Crystal, Symmetry, Method, Colour CIELAB (L*), Colour CIELAB (a*), Colour CIELAB (b*), Colour CIELAB (C*)
Zr3NbC4, Cmmm, r2SCAN meta-GGA, 70, -1, -1, 1